Calculated properties

At the PET-OMat-S (machine-learned potential) level, tetragonal CoRuSr2Si2 (space group P-4m2) shows a C11 of 120.2 GPa, a C12 of 26.64 GPa, a C13 of -12.86 GPa, a C33 of -58.85 GPa and a C44 of -120.9 GPa.